Task: estimate the DFT (r2SCAN) result for HfZrMnCo (space group P4mm).
Answer: unit cell volume 68.64 Å³ and number of atoms in the cell 4

Q: What does r2SCAN+rVV10 give for Ir2AlSi (space group Fm-3m)?
A: The unit cell volume is 211.4 Å³, the number of formula units Z is 4 and the volume per atom is 13.21 Å³.